First-principles data

compound & space group & case & method & bulk modulus [GPa] & expt. \\
\hline
brownmillerite-type Ca2Fe2O5 & - & - & PBE0 & 138 & - \\
LaMg2Ag & Cmcm, No. 63 & - & DFT (r2SCAN) & 48 & - \\
Mg2HgZnS4 & I-42m, No. 121 & - & DFT (r2SCAN) & 63 & - \\
HgSnS & P21/m, No. 11 & - & DFT-PBEsol & 23 & - \\
Hg4S3Te & Pm, No. 6 & on the lattice of Cd4S3Te & Stillinger-Weber (force field) & 61 & - \\
Ta10CoCu & C2/m & - & DFT-PBEsol & 209 & - \\
YbAl2 & Fd-3m & - & DFT (r2SCAN) & 71 & bulk modulus = 46.7 GPa (290 K) \\
Tb3Ru2Ge3 & Cmcm, No. 63 & - & DFT (r2SCAN) & 108 & - \\